Simulation summary

1. SrMn2H6 in P6/mmm, no. 191, double counting: fixed, kelvin: 600: PBEsol+DMFT at 600 K with a fixed double counting smaller of the magnetic-ion shares of the valence and conduction band edge states in DMFT, taken as 0 when no gap exists or a wide band sets it 0.0 %
2. double perovskite Ca2CoWO6: PBEsol+DMFT at 600 K smaller of the magnetic-ion shares of the valence and conduction band edge states in DMFT, taken as 0 when no gap exists or a wide band sets it 3 %, average long-lived magnetic moment of the Co atoms from DMFT 2.8 μ_B
3. Ca2RuO3I in Cmcm, no. 63, u: 4.8, double counting: following, kelvin: 600: PBEsol+DMFT at 600 K with U = 4.8 eV smaller of the magnetic-ion shares of the valence and conduction band edge states in DMFT, taken as 0 when no gap exists or a wide band sets it 76 %
4. Mn2Co2N in P4/mmm, double counting: fixed, kelvin: 600: PBEsol+DMFT at 600 K with a fixed double counting smaller of the magnetic-ion shares of the valence and conduction band edge states in DMFT, taken as 0 when no gap exists or a wide band sets it 0.0 %
5. BiMnO(AsO4) in P-1, no. 2: PBEsol+DMFT at 600 K smaller of the magnetic-ion shares of the valence and conduction band edge states in DMFT, taken as 0 when no gap exists or a wide band sets it 0.0 %, average long-lived magnetic moment of the Mn atoms from DMFT 4.9 μ_B
6. LuCo4In in F-43m, no. 216, double counting: fixed, kelvin: 600: PBEsol+DMFT at 600 K with a fixed double counting smaller of the magnetic-ion shares of the valence and conduction band edge states in DMFT, taken as 0 when no gap exists or a wide band sets it 0.0 %
7. Mn2FeZn in P4/nmm, no. 129, double counting: fixed, kelvin: 600: PBEsol+DMFT at 600 K with a fixed double counting smaller of the magnetic-ion shares of the valence and conduction band edge states in DMFT, taken as 0 when no gap exists or a wide band sets it 0.0 %
8. Cr5GaSi2 in I4/mcm, no. 140, double counting: fixed, kelvin: 600: PBEsol+DMFT at 600 K with a fixed double counting smaller of the magnetic-ion shares of the valence and conduction band edge states in DMFT, taken as 0 when no gap exists or a wide band sets it 0.0 %
9. AgMoO2F4 in P-1, no. 2, double counting: following, kelvin: 600: PBEsol+DMFT at 600 K smaller of the magnetic-ion shares of the valence and conduction band edge states in DMFT, taken as 0 when no gap exists or a wide band sets it 37 %
10. Co3Si in Fm-3m, no. 225, j: 0.44, double counting: fixed, kelvin: 600: PBEsol+DMFT at 600 K with J = 0.44 eV and a fixed double counting smaller of the magnetic-ion shares of the valence and conduction band edge states in DMFT, taken as 0 when no gap exists or a wide band sets it 0.0 %
11. Sr2CrRuO6 in I4/m, no. 87, double counting: following, kelvin: 600: PBEsol+DMFT at 600 K smaller of the magnetic-ion shares of the valence and conduction band edge states in DMFT, taken as 0 when no gap exists or a wide band sets it 46 %
12. Co2Ni in Pnma, no. 62, u: 4.0, double counting: fixed, kelvin: 600: PBEsol+DMFT at 600 K with U = 4 eV and a fixed double counting smaller of the magnetic-ion shares of the valence and conduction band edge states in DMFT, taken as 0 when no gap exists or a wide band sets it 0.0 %
13. CaNi4Sn2 in I4/mcm, no. 140: PBEsol+DMFT at 600 K with a fixed double counting smaller of the magnetic-ion shares of the valence and conduction band edge states in DMFT, taken as 0 when no gap exists or a wide band sets it 0.0 %
14. VNiP in P-62m, double counting: fixed, kelvin: 600: PBEsol+DMFT at 600 K with a fixed double counting smaller of the magnetic-ion shares of the valence and conduction band edge states in DMFT, taken as 0 when no gap exists or a wide band sets it 0.0 %
15. Ba2CrOsO6 in Fm-3m, double counting: following, kelvin: 600: PBEsol+DMFT at 600 K smaller of the magnetic-ion shares of the valence and conduction band edge states in DMFT, taken as 0 when no gap exists or a wide band sets it 0.0 %
16. Na2Co3Sb2O7 in P3, no. 143, double counting: following, kelvin: 600: PBEsol+DMFT at 600 K smaller of the magnetic-ion shares of the valence and conduction band edge states in DMFT, taken as 0 when no gap exists or a wide band sets it 4 %, average long-lived magnetic moment of the Co atoms from DMFT 2.8 μ_B
17. Ti3VNi4Sn4 in P-43m, no. 215, double counting: fixed, kelvin: 600: PBEsol+DMFT at 600 K with a fixed double counting smaller of the magnetic-ion shares of the valence and conduction band edge states in DMFT, taken as 0 when no gap exists or a wide band sets it 0.0 %
18. Co2Ni2Zn in I4/mmm, no. 139, double counting: fixed, kelvin: 600: PBEsol+DMFT at 600 K with a fixed double counting smaller of the magnetic-ion shares of the valence and conduction band edge states in DMFT, taken as 0 when no gap exists or a wide band sets it 0.0 %
19. Ac2CuO4 in I4/mmm, double counting: following, kelvin: 600: PBEsol+DMFT at 600 K smaller of the magnetic-ion shares of the valence and conduction band edge states in DMFT, taken as 0 when no gap exists or a wide band sets it 0.0 %
20. Co5Ga3 in P4/mmm, no. 123, double counting: fixed, kelvin: 300: PBEsol+DMFT at 300 K with a fixed double counting smaller of the magnetic-ion shares of the valence and conduction band edge states in DMFT, taken as 0 when no gap exists or a wide band sets it 0.0 %
21. Li2Co3 in P4/nmm, no. 129, double counting: fixed, kelvin: 600: PBEsol+DMFT at 600 K with a fixed double counting smaller of the magnetic-ion shares of the valence and conduction band edge states in DMFT, taken as 0 when no gap exists or a wide band sets it 0.0 %
22. Co2PtZn2 in I4/mmm, no. 139, double counting: fixed, kelvin: 600: PBEsol+DMFT at 600 K with a fixed double counting smaller of the magnetic-ion shares of the valence and conduction band edge states in DMFT, taken as 0 when no gap exists or a wide band sets it 0.0 %
23. SrMnCl4 in I41/a, no. 88, u: 5.7, double counting: following, kelvin: 600: PBEsol+DMFT at 600 K with U = 5.7 eV smaller of the magnetic-ion shares of the valence and conduction band edge states in DMFT, taken as 0 when no gap exists or a wide band sets it 51 %
24. Na2NiFe2O5 in P21/m, double counting: following, kelvin: 600: PBEsol+DMFT at 600 K smaller of the magnetic-ion shares of the valence and conduction band edge states in DMFT, taken as 0 when no gap exists or a wide band sets it 39 %